Calculated properties

* KBiSeTe (R3m, rhombohedral): PET-MAD-S 1.6 (machine-learned potential) unit cell volume (hexagonal axes, Z = 3) 406.7 Å³, volume per atom 33.90 Å³
* (COS)(CO2)7 (P21): r²SCAN+rVV10 unit cell volume 703.2 Å³, number of formula units Z 2
* TiAl4 (I4/m): PET-MAD-S 1.6 (machine-learned potential) unit cell volume 160.0 Å³, number of atoms in the cell 10
* BaMg2N2 (P-3m1, trigonal): r²SCANh unit cell volume 78.05 Å³, number of formula units Z 1, volume per atom 15.61 Å³
* Zr2Mo (Fmmm, orthorhombic): PET-OMAD-S (machine-learned potential) unit cell volume 235.0 Å³, number of atoms in the cell 12, volume per atom 19.58 Å³
* Sc6Bi2SbSe3 (C2/m, monoclinic): DFT-HSE06 unit cell volume 553.9 Å³, number of formula units Z 2
* SnTa2O6 (C2/c): PET-OMAD-S (machine-learned potential) unit cell volume (36 atoms) 463.6 Å³
* TaTe4 (P4/mcc): DFT-PBEsol unit cell volume (Z = 2) 287.4 Å³
* TaCu (Pm-3m, cubic): DFT-r2SCAN unit cell volume 29.70 Å³, number of atoms in the cell 2
* TaVPt2Al2 (P-4m2, tetragonal): BEEF-vdW unit cell volume (6 atoms) 107.7 Å³, volume per atom 17.95 Å³
* AgAu8In3 (R3m, rhombohedral): PET-OMat-S (machine-learned potential) unit cell volume (hexagonal axes, Z = 3) 740.3 Å³
* Pd3Ni2AgIn2 (R3m, rhombohedral): DFT-r2SCAN unit cell volume (hexagonal axes, Z = 3) 367.0 Å³
* Ag2ZnSnS4 (I-42m): DFT-r2SCAN unit cell volume (Z = 2) 366.1 Å³
* Tl2As2TiS6 (P-3, trigonal): PW91 unit cell volume 277.7 Å³, number of formula units Z 1
* Sn2In2Te5 (P-3m1, trigonal): rVV10 unit cell volume 297.7 Å³, number of atoms in the cell 9, volume per atom 33.08 Å³
* MgTiN2 (I41/amd, tetragonal): DFT-r2SCAN unit cell volume 155.0 Å³, number of formula units Z 4, volume per atom 9.690 Å³
* Ce2Y (P6/mmm, hexagonal): DFT-r2SCAN unit cell volume (Z = 1) 94.77 Å³, volume per atom 31.59 Å³
* K2TiF6 (P-3m1): DFT-r2SCAN unit cell volume (Z = 1) 129.5 Å³, volume per atom 14.39 Å³
* RbN3 (R-3m): rMS-RPBEl unit cell volume (hexagonal axes) 321.8 Å³, number of formula units Z 3
* AgInSb2 (C2/m): PET-OMAD-S (machine-learned potential) unit cell volume (Z = 2) 193.1 Å³
* La2Pt4GaAl3 (P-4m2): DFT-r2SCAN unit cell volume 194.8 Å³, number of formula units Z 1
* Cs3K3SrI8 (R-3m): r²SCAN+rVV10 unit cell volume (hexagonal axes) 2322 Å³, number of atoms in the cell 45
* ZnZr3 (Pmmn): SevenNet-l3i5 (machine-learned potential) unit cell volume (Z = 2) 167.4 Å³
* VHfCN (P4/mmm): MS2 unit cell volume (4 atoms) 42.09 Å³